Simulation summary

PBEsol+DMFT run on CaRhFeAsP (space group Imm2), +1.5% shear strain between [010] and [001] finished: electronic heat capacity coefficient γ = 8.180 mJ/(mol K²)